Simulation summary

r²SCAN+rVV10 run on SrPoS3 (space group No. 33) finished: electric field gradient Vzz at Sr = -3.78 ×10²¹ V/m², asymmetry parameter η of the Sr EFG tensor = 0.79, magnitude of CQ(Sr) = 27.9 MHz, highest-frequency Sr NQR line = 4.40 MHz, electric field gradient Vzz at Po = -17.6 ×10²¹ V/m², asymmetry parameter η of the Po EFG tensor = 0.57
r²SCAN run on Ca3Co4As4 (space group No. 217) finished: electric field gradient Vzz at Ca = -5.81 ×10²¹ V/m², asymmetry parameter η of the Ca EFG tensor = 0.00, magnitude of CQ(Ca) = 5.73 MHz, highest-frequency Ca NQR line = 1.23 MHz, electric field gradient Vzz at Co = 0.52 ×10²¹ V/m², asymmetry parameter η of the Co EFG tensor = 0.00